At the DFT-r2SCAN level, Nb3B2 [P4/mbm] shows an average linear CTE at 100 K of 1.9 ppm/K, an average linear CTE at 200 K of 4.1 ppm/K, an average linear CTE at 300 K of 5.3 ppm/K, an average linear CTE at 400 K of 5.8 ppm/K, an average linear CTE at 500 K of 6.2 ppm/K and an average linear CTE at 700 K of 6.5 ppm/K. In the lab, it shows a linear thermal expansion coefficient of 13.8 10⁻⁶/K (300 to 1300 K).

At the DFT-r2SCAN level, AsO5P [P2_12_12_1] shows an average linear CTE at 1000 K of 7.9 ppm/K.

At the r2SCAN+rVV10 level, Cd7MgTe8 [F-43m] shows an average linear CTE at 1000 K of 5.1 ppm/K and an average linear CTE at 1300 K of 5.1 ppm/K.

According to r2SCAN+rVV10, Hf3Te2 [I4/mmm] has an average linear CTE at 100 K of 8.2 ppm/K, an average linear CTE at 200 K of 9.7 ppm/K, an average linear CTE at 300 K of 10.1 ppm/K, an average linear CTE at 400 K of 10.2 ppm/K, an average linear CTE at 500 K of 10.3 ppm/K and an average linear CTE at 700 K of 10.4 ppm/K.

At the DFT-r2SCAN level, α-moly disilicide shows an average linear CTE at 100 K of 2.3 ppm/K, an average linear CTE at 200 K of 5.5 ppm/K, an average linear CTE at 300 K of 6.7 ppm/K, an average linear CTE at 400 K of 7.2 ppm/K, an average linear CTE at 500 K of 7.5 ppm/K and an average linear CTE at 700 K of 7.7 ppm/K. When it is measured, the linear thermal expansion coefficient is 8.5 10⁻⁶/K (tetragonal, 298 to 1273 K).

At the DFT-r2SCAN level, GeS2 [I-42d] shows an average linear CTE at 1000 K of 12.5 ppm/K.

According to DFT-r2SCAN, L12 FePt3 has an average linear CTE at 100 K of 7.4 ppm/K, an average linear CTE at 200 K of 9.4 ppm/K, an average linear CTE at 300 K of 9.9 ppm/K, an average linear CTE at 400 K of 10.1 ppm/K, an average linear CTE at 500 K of 10.2 ppm/K and an average linear CTE at 700 K of 10.3 ppm/K.

At the DFT-r2SCAN level, ZnAl2Se4 (zinc aluminum selenide) [I-4] shows an average linear CTE at 1000 K of 8.8 ppm/K and an average linear CTE at 1300 K of 8.9 ppm/K.

According to DFT-r2SCAN, Al3GaN4 [Cm] has an average linear CTE at 1300 K of 5.9 ppm/K.

According to DFT-r2SCAN, Al3As4In [P-43m] has an average linear CTE at 100 K of 1.3 ppm/K, an average linear CTE at 200 K of 3.9 ppm/K, an average linear CTE at 300 K of 4.9 ppm/K, an average linear CTE at 400 K of 5.3 ppm/K, an average linear CTE at 500 K of 5.5 ppm/K and an average linear CTE at 700 K of 5.7 ppm/K.

According to DFT-r2SCAN, CsCl-type RuV has an average linear CTE at 1000 K of 8.2 ppm/K and an average linear CTE at 1300 K of 8.2 ppm/K.

According to DFT-r2SCAN, Nb3S4 [P6_3/m] has an average linear CTE at 1000 K of 9.5 ppm/K and an average linear CTE at 1300 K of 9.7 ppm/K.

At the DFT-r2SCAN level, CoSn2 [I4/mcm] shows an average linear CTE at 100 K of 12.9 ppm/K, an average linear CTE at 200 K of 16.1 ppm/K, an average linear CTE at 300 K of 16.9 ppm/K, an average linear CTE at 400 K of 17.2 ppm/K, an average linear CTE at 500 K of 17.4 ppm/K and an average linear CTE at 700 K of 17.5 ppm/K.